{"formula": "C16H15BrN2S2", "sg": "P-1", "xc": "r2SCAN+rVV10 shifted to the HSE06 gap", "long-wavelength limit of the optical refractive index n∞": 1.89, "high-frequency dielectric constant ε∞": 3.58, "refractive index at a wavelength of 589 nm": 1.97, "birefringence in the long-wavelength limit": 0.512, "birefringence Δn at 589 nm": 0.635, "Vd": 13}
{"formula": "monoclinic VMgRbI₆", "sg": "C2", "xc": "r2SCAN+U+rVV10 shifted to the HSE06 gap", "long-wavelength limit of the optical refractive index n∞": 2.01, "high-frequency dielectric constant ε∞": 4.03, "refractive index at a wavelength of 589 nm": 2.18, "birefringence in the long-wavelength limit": 0.078, "birefringence Δn at 589 nm": 0.329, "direct-transition absorption onset at α = 1 × 10⁴ cm⁻¹ [eV]": 1.99}
{"formula": "monoclinic Ti₃GeO₇", "sg": "P2₁/m", "xc": "r2SCAN+U shifted to the HSE06 gap", "long-wavelength limit of the optical refractive index n∞": 2.33, "high-frequency dielectric constant ε∞": 5.41, "refractive index at a wavelength of 589 nm": 2.43, "birefringence in the long-wavelength limit": 0.050, "birefringence Δn at 589 nm": 0.066, "Vd": 16}
{"formula": "monoclinic RbCs₅F₆", "sg": "C2/m", "xc": "r2SCAN shifted to the HSE06 gap", "long-wavelength limit of the optical refractive index n∞": 1.51, "high-frequency dielectric constant ε∞": 2.28, "refractive index at a wavelength of 589 nm": 1.52, "birefringence in the long-wavelength limit": 0.000, "birefringence Δn at 589 nm": 0.000, "Vd": 77}
{"formula": "orthorhombic PbAgNa₂F₈", "sg": "Cmmm", "xc": "r2SCAN shifted to the HSE06 gap", "long-wavelength limit of the optical refractive index n∞": 1.54, "high-frequency dielectric constant ε∞": 2.38, "refractive index at a wavelength of 589 nm": 1.58, "birefringence in the long-wavelength limit": 0.165, "birefringence Δn at 589 nm": 0.218, "Vd": 13}
{"formula": "monoclinic NpLa₃Sr₂N₆", "sg": "C2/m", "xc": "r2SCAN shifted to the HSE06 gap", "long-wavelength limit of the optical refractive index n∞": 2.74, "high-frequency dielectric constant ε∞": 7.52, "refractive index at a wavelength of 589 nm": 2.73, "birefringence in the long-wavelength limit": 0.154, "birefringence Δn at 589 nm": 0.660, "direct-transition absorption onset at α = 1 × 10⁴ cm⁻¹ [eV]": 1.39}
{"formula": "K2NaGa3F12", "sg": "R-3m", "xc": "r2SCAN shifted to the HSE06 gap", "long-wavelength limit of the optical refractive index n∞": 1.39, "high-frequency dielectric constant ε∞": 1.92, "refractive index at a wavelength of 589 nm": 1.39, "birefringence in the long-wavelength limit": 0.007, "birefringence Δn at 589 nm": 0.008, "Vd": 100}
{"formula": "monoclinic SnMn₅O₈", "sg": "C2", "xc": "r2SCAN+U shifted to the HSE06 gap", "long-wavelength limit of the optical refractive index n∞": 2.32, "high-frequency dielectric constant ε∞": 5.40, "refractive index at a wavelength of 589 nm": 2.32, "birefringence in the long-wavelength limit": 0.286, "birefringence Δn at 589 nm": 0.261, "direct-transition absorption onset at α = 1 × 10⁴ cm⁻¹ [eV]": 1.51}
{"formula": "hexagonal Bi₃InBa₃", "sg": "P6₃/m", "xc": "r2SCAN shifted to the HSE06 gap + SOC", "long-wavelength limit of the optical refractive index n∞": 3.21, "high-frequency dielectric constant ε∞": 10.3, "refractive index at a wavelength of 589 nm": 3.35, "birefringence in the long-wavelength limit": 0.641, "birefringence Δn at 589 nm": 0.615, "direct-transition absorption onset at α = 1 × 10⁴ cm⁻¹ [eV]": 1.12}
{"formula": "orthorhombic DySI", "sg": "Pmmn", "xc": "r2SCAN+rVV10 shifted to the HSE06 gap", "long-wavelength limit of the optical refractive index n∞": 2.18, "high-frequency dielectric constant ε∞": 4.75, "refractive index at a wavelength of 589 nm": 2.29, "birefringence in the long-wavelength limit": 0.095, "birefringence Δn at 589 nm": 0.121, "Vd": 15}
{"formula": "monoclinic C₁₆H₁₄CdN₆", "sg": "P2₁/c", "xc": "r2SCAN+rVV10 shifted to the HSE06 gap", "long-wavelength limit of the optical refractive index n∞": 1.81, "high-frequency dielectric constant ε∞": 3.29, "refractive index at a wavelength of 589 nm": 1.87, "birefringence in the long-wavelength limit": 0.125, "birefringence Δn at 589 nm": 0.151, "Vd": 17}
{"formula": "orthorhombic AuYS₂", "sg": "Pnma", "xc": "r2SCAN shifted to the HSE06 gap", "long-wavelength limit of the optical refractive index n∞": 2.51, "high-frequency dielectric constant ε∞": 6.30, "refractive index at a wavelength of 589 nm": 2.67, "birefringence in the long-wavelength limit": 0.325, "birefringence Δn at 589 nm": 0.383, "Vd": 12}
{"formula": "orthorhombic SrTeO₃", "sg": "Pnma", "xc": "r2SCAN shifted to the HSE06 gap", "long-wavelength limit of the optical refractive index n∞": 1.89, "high-frequency dielectric constant ε∞": 3.58, "refractive index at a wavelength of 589 nm": 1.93, "birefringence in the long-wavelength limit": 0.129, "birefringence Δn at 589 nm": 0.142, "Vd": 29}
{"formula": "orthorhombic HgCs₂S₂", "sg": "Pbam", "xc": "r2SCAN+rVV10 shifted to the HSE06 gap", "long-wavelength limit of the optical refractive index n∞": 2.00, "high-frequency dielectric constant ε∞": 4.00, "refractive index at a wavelength of 589 nm": 2.09, "birefringence in the long-wavelength limit": 0.375, "birefringence Δn at 589 nm": 0.455, "Vd": 15}
{"formula": "orthorhombic EuCsBr₃", "sg": "Pnma", "xc": "r2SCAN+rVV10 shifted to the HSE06 gap", "long-wavelength limit of the optical refractive index n∞": 1.70, "high-frequency dielectric constant ε∞": 2.90, "refractive index at a wavelength of 589 nm": 1.74, "birefringence in the long-wavelength limit": 0.007, "birefringence Δn at 589 nm": 0.009, "Vd": 25}
{"formula": "NaBa2AgO4", "sg": "P4/mmm", "xc": "r2SCAN shifted to the HSE06 gap", "long-wavelength limit of the optical refractive index n∞": 2.08, "high-frequency dielectric constant ε∞": 4.31, "refractive index at a wavelength of 589 nm": 2.18, "birefringence in the long-wavelength limit": 0.286, "birefringence Δn at 589 nm": 0.378, "direct-transition absorption onset at α = 1 × 10⁴ cm⁻¹ [eV]": 3.08}
{"formula": "orthorhombic AlNaH₃", "sg": "Imm2", "xc": "r2SCAN shifted to the HSE06 gap", "long-wavelength limit of the optical refractive index n∞": 1.80, "high-frequency dielectric constant ε∞": 3.23, "refractive index at a wavelength of 589 nm": 1.87, "birefringence in the long-wavelength limit": 0.121, "birefringence Δn at 589 nm": 0.148, "Vd": 14}
{"formula": "trigonal IrHfYO₆", "sg": "P3̄1c", "xc": "r2SCAN shifted to the HSE06 gap", "long-wavelength limit of the optical refractive index n∞": 2.67, "high-frequency dielectric constant ε∞": 7.14, "refractive index at a wavelength of 589 nm": 1.63, "birefringence in the long-wavelength limit": 0.726, "birefringence Δn at 589 nm": 2.035, "direct-transition absorption onset at α = 1 × 10⁴ cm⁻¹ [eV]": 1.53}
{"formula": "Na2Cr(CO3)(PO4)", "sg": "P21/m", "xc": "r2SCAN+U shifted to the HSE06 gap", "long-wavelength limit of the optical refractive index n∞": 1.62, "high-frequency dielectric constant ε∞": 2.61, "refractive index at a wavelength of 589 nm": 1.63, "birefringence in the long-wavelength limit": 0.115, "birefringence Δn at 589 nm": 0.123, "Vd": 47}
{"formula": "orthorhombic DyTeI", "sg": "Pmmn", "xc": "r2SCAN+rVV10 shifted to the HSE06 gap", "long-wavelength limit of the optical refractive index n∞": 2.49, "high-frequency dielectric constant ε∞": 6.22, "refractive index at a wavelength of 589 nm": 2.77, "birefringence in the long-wavelength limit": 0.236, "birefringence Δn at 589 nm": 0.424, "direct-transition absorption onset at α = 1 × 10⁴ cm⁻¹ [eV]": 2.78}
{"formula": "trigonal Cd₂PbCl₆", "sg": "P3̄1m", "xc": "r2SCAN+rVV10 shifted to the HSE06 gap", "long-wavelength limit of the optical refractive index n∞": 1.93, "high-frequency dielectric constant ε∞": 3.73, "refractive index at a wavelength of 589 nm": 1.99, "birefringence in the long-wavelength limit": 0.013, "birefringence Δn at 589 nm": 0.013, "Vd": 25}
{"formula": "Rb2KTmF6", "sg": "C2/m", "xc": "r2SCAN shifted to the HSE06 gap", "long-wavelength limit of the optical refractive index n∞": 1.42, "high-frequency dielectric constant ε∞": 2.01, "refractive index at a wavelength of 589 nm": 1.42, "birefringence in the long-wavelength limit": 0.003, "birefringence Δn at 589 nm": 0.003, "Vd": 100}
{"formula": "BaYb2Si3O10", "sg": "P21/m", "xc": "r2SCAN shifted to the HSE06 gap", "long-wavelength limit of the optical refractive index n∞": 1.65, "high-frequency dielectric constant ε∞": 2.72, "refractive index at a wavelength of 589 nm": 1.66, "birefringence in the long-wavelength limit": 0.025, "birefringence Δn at 589 nm": 0.027, "Vd": 82}
{"formula": "rhombohedral TiNiCa₃O₆", "sg": "R3̄c", "xc": "r2SCAN+U shifted to the HSE06 gap", "long-wavelength limit of the optical refractive index n∞": 2.01, "high-frequency dielectric constant ε∞": 4.04, "refractive index at a wavelength of 589 nm": 2.06, "birefringence in the long-wavelength limit": 0.083, "birefringence Δn at 589 nm": 0.096, "Vd": 29}